DFT results

formula & space group & system & functional & remark & result \\
\hline
Ba2Sn & Pnma & - & HSE06 + spin-orbit coupling & - & equilibrium electron-hole pair density of the undoped crystal at 300 K 4.7e+15 cm^-3; equilibrium electron-hole pair density of the undoped crystal at 600 K 6.2e+17 cm^-3; equilibrium electron-hole pair density of the undoped crystal at 900 K 5.4e+18 cm^-3 \\
BaAuSn2As & Cmcm & - & r2SCAN+rVV10 & - & N(EF) with SOC 0.29 per eV per atom \\
La4ZrN5 & I4 & - & r2SCAN meta-GGA & - & net spin moment 0.0 Bohr magnetons per atom \\
Ba2Au6GaBi & C2/m & - & r2SCAN meta-GGA & - & unscreened Drude plasma energy 3.63 eV; minimum principal-axis bare plasma energy ħω_p,min 2.30 eV; lowest-energy plasmon 9.27 eV; −Re(ε)/Im(ε) at a wavelength of 633 nm 0.49; solar absorptivity of the opaque material 38 %; visible light transmittance of a 10 nm film 33 % \\
RbRhNp2S4 & Cmcm & - & HSE06 hybrid DFT & - & calculated band gap 0.0 eV \\
ordered Mg0.25Cd0.75Te & I-42m & (001) face, terminated by half a plane of Cd over 2 Te & r2SCAN+rVV10 & - & surface energy σ 0.5 J m-2 \\
cubic Al (100)/tetragonal V3B2 (201) interface & - & - & r2SCAN+rVV10 & - & separation work 3.67 J m-2; shortest nearest-neighbor distance across the interface 2.22 Å; work function of Al minus that of V3B2 -0.277 eV \\
MgMoTeO6 & P21212 & N-on-O substitution (N(O)), site 4c at 0.23 0.17 0.21 & HSE06 hybrid DFT & further charges may be stable & (3+/2+) triple donor level above the valence band 1.14 eV; (3+/2+) triple donor level below the conduction band 3.05 eV; (2+/+) double donor level above the valence band 1.29 eV; (2+/+) double donor level below the conduction band 2.90 eV; (+/0) donor level above the valence band 1.31 eV; (+/0) donor level below the conduction band 2.88 eV \\
Sc2ZnIn & Fm-3m & - & r2SCAN meta-GGA & - & real part of the dielectric function at 633 nm 0.12; absorptive part ε2 of the complex permittivity for 633 nm light 22 \\
CdZnTeSe & Cc & - & HSE06 + spin-orbit coupling & - & intrinsic Seebeck coefficient at 900 K with DOS scattering -900 μV/K \\
LiTb4Ga6Al6 & Im-3m & - & r2SCAN meta-GGA & - & density 6.34 g/cc; signed distance to the hull of all other phases (positive above) 39 meV/atom; N(EF) 0.35 per eV per atom \\
Ba3Co2O6 & I4/mmm & - & DFT (PBEsol) & - & spin polarization ratio near the Fermi energy -62.24 %; largest atomic spin magnetic moment 2.235 μB \\
80Al2O3–20La2O3 glass (mol%) & - & - & r2SCAN+rVV10 & a learned potential made the glass; this method failed its lab check; its conductivities tend to be low & AF thermal conductivity at 100 K 0.427 W m-1 K-1; AF thermal conductivity at 150 K 0.649 W m-1 K-1; AF thermal conductivity at 200 K 0.818 W m-1 K-1; AF thermal conductivity at 250 K 0.941 W m-1 K-1; AF thermal conductivity at 400 K 1.15 W m-1 K-1; AF thermal conductivity at 500 K 1.22 W m-1 K-1 \\
Sr2Pd4AgSb3 & P-4m2 & - & r2SCAN meta-GGA & - & closest Pd–Sb contact distance 2.60 Å; closest Pd–Ag contact distance 2.69 Å; closest Sr–Pd contact distance 3.52 Å \\
MnTiF6 & P-1 & -1% biaxial strain in the (010) plane & r2SCAN meta-GGA & doubtful & hole conductivity effective mass (directional harmonic mean) 2.072 m0 \\
Ta3Co4Al & P4/mmm & - & EAM (force field) & - & lowest ω_opt(Γ) (< 0 if imaginary) 102.8 cm-1 \\